Simulation summary

r²SCAN run on ZrAu3Zn2 (P-3m1) finished: ρλ along the worst axis = 21.6 ×10⁻¹⁶ Ω m²
r²SCAN run on CaPt4Sb2 (P42/mnm, No. 136) finished: ρλ along the worst axis = 21.8 ×10⁻¹⁶ Ω m²
r²SCAN run on LaYMg14 (P-6m2, No. 187) finished: ρλ along the worst axis = 26.6 ×10⁻¹⁶ Ω m²
r²SCAN run on ZrTiIn2 (P4/mmm) finished: ρλ along the worst axis = 20.7 ×10⁻¹⁶ Ω m²